Task: estimate the r2SCAN result for tetragonal SrThOs2Ir2Si4 (P-4m2).
Answer: magnetic moment per formula unit 0.00 μB

Task: estimate the r2SCAN result for V5Cr2B12 (Immm).
Answer: magnetic moment per formula unit 0.00 μB

Q: What does r2SCAN+rVV10 give for monoclinic SiSe3 (P2_1/c)?
A: The magnetic moment per formula unit is 0.00 μB.

Task: estimate the r2SCAN result for cubic RaBa3O4 (Pm-3m).
Answer: magnetic moment per formula unit 0.00 μB

Q: What does r2SCAN+U give for CoUO4 (Imma)?
A: The magnetic moment per formula unit is 0.00 μB.

Task: estimate the PBE result for trigonal MoVS3Se (P3m1).
Answer: magnetic moment per formula unit 0.76 μB

Q: What does r2SCAN+U give for triclinic Na2Ni3RuO8 (P-1) (remark: the magnetic order is undecided)?
A: The magnetic moment per formula unit is 4.00 μB.

Q: What does r2SCAN+U give for Fe2O(BO3) warwickite (P2_1/c)?
A: The magnetic moment per formula unit is 0.00 μB.

Q: What does r2SCANh give for tetragonal CaPdO2 (I4_1/amd)?
A: The magnetic moment per formula unit is 0.00 μB.

Q: What does rev-vdW-DF2 give for cubic CoGe (Pm-3m)?
A: The magnetic moment per formula unit is 0.77 μB.

Task: estimate the vdW-DF3-opt2 result for orthorhombic ZrI2 (Pmn2_1).
Answer: magnetic moment per formula unit 0.00 μB

Q: What does r2SCAN give for monoclinic CdZn2Te3 (Cc)?
A: The magnetic moment per formula unit is 0.00 μB.

Task: estimate the HSEsol result for orthorhombic YScS3 (Pnma).
Answer: magnetic moment per formula unit 0.00 μB

Task: estimate the r2SCAN+rVV10 result for tetragonal RbKTi4W10Bi2 (P4/nmm) (remark: the magnetic order is undecided).
Answer: magnetic moment per formula unit 1.93 μB

Q: What does r2SCAN give for Lu2OsPt (Fm-3m)?
A: The magnetic moment per formula unit is 0.00 μB.

Q: What does r2SCAN give for wurtzite-derived Mg2SbN3 (Cmc21)?
A: The magnetic moment per formula unit is 0.00 μB.

Task: estimate the r2SCANh result for monoclinic Cd2Sn2As3P (C2).
Answer: magnetic moment per formula unit 0.00 μB

Task: estimate the r2SCAN+rVV10 result for tetragonal BaGe2Br6 (P4/mmm).
Answer: magnetic moment per formula unit 0.00 μB

Q: What does r2SCAN+rVV10 give for monoclinic B2O3 (C2)?
A: The magnetic moment per formula unit is 0.00 μB.

Task: estimate the r2SCAN result for Ra2AuPb (Fm-3m).
Answer: magnetic moment per formula unit 0.94 μB

Q: What does HSE06 give for cubic NaCu3HfSe4 (P-43m)?
A: The magnetic moment per formula unit is 0.00 μB.

Q: What does r2SCAN give for tetragonal Cs2MoOF5 (I4mm) (remark: another spin order may be lower)?
A: The magnetic moment per formula unit is 1.00 μB.

Q: What does TM give for tetragonal USiS (P4/nmm) (remark: other calculations of this phase find no net moment)?
A: The magnetic moment per formula unit is 1.76 μB.

Task: estimate the r2SCAN+U result for tetragonal CoFeVO4 (P4_1).
Answer: magnetic moment per formula unit 0.00 μB

Q: What does r2SCAN+U give for CdZn2V6O12 (I-4)?
A: The magnetic moment per formula unit is 0.00 μB.

Q: What does r2SCAN give for Ca3Re2CoO9 (Cmcm) (remark: another spin order may be lower)?
A: The magnetic moment per formula unit is 2.83 μB.

Q: What does PBE+U give for hexagonal Mn2GaAlO5 (P6_3/mmc)?
A: The magnetic moment per formula unit is 0.00 μB.

Q: What does r2SCAN give for monoclinic LiH3As2O7 (C2/m)?
A: The magnetic moment per formula unit is 0.00 μB.

Q: What does r2SCAN give for RuBe (P63/mmc)?
A: The magnetic moment per formula unit is 0.00 μB.

Q: What does r2SCAN+rVV10 give for α-Fe2O3 (R-3c)?
A: The magnetic moment per formula unit is 0.00 μB.

Q: What does r2SCAN give for Ag8Zn2Ga (C2/m)?
A: The magnetic moment per formula unit is 0.00 μB.

Task: estimate the SCAN result for tetragonal SrCu2B2O6 (I4/mcm) (remark: not the ground state).
Answer: magnetic moment per formula unit 2.00 μB